{"compound": "ordered Cs₀.₂₅Na₀.₂₅Li₀.₅N₃", "space_group": "No. 12", "method": "r2SCAN", "cell volume V (32 atoms) [Å³]": 469.8, "volume per atom [Å³]": 14.68}
{"compound": "Na₂AuP (sodium gold phosphide)", "space_group": "No. 63", "method": "PET-MAD-S 1.6 (machine-learned potential)", "cell volume V [Å³]": 344.6, "number of formula units Z": 4}
{"compound": "Mn₃SbP₄O₁₆", "space_group": "No. 8", "method": "r²SCAN+U", "cell volume V [Å³]": 1170, "number of formula units Z": 4, "volume per atom [Å³]": 12.19}
{"compound": "Li₂CaSi₂ (lithium calcium silicide)", "space_group": "No. 139", "method": "r2SCAN", "cell volume V (10 atoms) [Å³]": 196.0}
{"compound": "Rb₂SnMg₂Te₄ (rubidium tin magnesium telluride)", "space_group": "No. 12", "method": "PBEsol", "cell volume V [Å³]": 631.6, "number of formula units Z": 2}
{"compound": "CuMn3O4", "space_group": "R3m", "method": "r2SCAN", "cell volume V (hexagonal axes) [Å³]": 294.5, "number of formula units Z": 3, "volume per atom [Å³]": 12.27}
{"compound": "Ti₄AuInC₂ (titanium gold indium carbide)", "space_group": "No. 187", "method": "BEEF-vdW", "cell volume V [Å³]": 117.8, "number of formula units Z": 1}
{"compound": "L1₁-ordered CuPt", "method": "EAM (force field)", "cell volume V (hexagonal axes, 6 atoms) [Å³]": 76.86}